Computed values

1. CrTiZrN3 [I4mm, No. 107]: DFT-HSE06 (remark: another spin order may be lower) total spin moment 2.53 μB/formula unit
2. Tl2AgBr2Cl2 [Pmm2, No. 25]: r²SCAN+rVV10 magnetic moment 0.00 μB per formula unit
3. Y3AgCuAuTe6 [P1]: DFT-HSE06 magnetic moment 0.00 μB/formula unit
4. CsSrRu4As4 [P4/mmm, No. 123]: DFT-PBEsol net moment per formula unit 0.00 μB
5. BaCuScSeS2 [Cmcm]: DFT-r2SCAN magnetic moment 0.00 μB per formula unit
6. Zr3ScCo8Al4 [Pm-3m, No. 221]: DFT-r2SCAN (remark: another spin order may be lower) total spin moment 4.51 μB/formula unit
7. CoMnTeO6 [P42nm]: r²SCAN+U magnetic moment per formula unit 6.00 μB
8. Bi16O25 [I-42m, No. 121]: DFT-r2SCAN net moment per formula unit 2.00 μB
9. NaCl-type CsBr: DFT-r2SCAN magnetic moment 0.00 μB per formula unit
10. Bi15ScZr8O40 [P1, No. 1]: r²SCANh magnetic moment 0.00 μB per formula unit
11. Cu2SiO4 [I-42m, No. 121]: DFT-HSE06 (remark: not the ground state) total magnetization per formula unit 2.00 μ_B
12. K2MnI5Br [I4mm, No. 107]: DFT (LDA) (remark: another spin order may be lower) total magnetic moment per formula unit 3.20 μB
13. LaNiBH [P4/nmm, No. 129]: DFT-r2SCAN total magnetization per formula unit 0.00 μ_B
14. NaTi2MoO6 [Cm, No. 8]: r²SCAN+U magnetic moment 3.0 μB per formula unit
15. Mn2Fe2PdNi [P2/m, No. 10]: DFT-HSE06 (remark: another spin order may be lower) magnetic moment per formula unit 15.85 μB
16. Ag3FeNi2O6 [C2/m, No. 12]: PBE+U (remark: another spin order may be lower) magnetic moment 7.02 μB/formula unit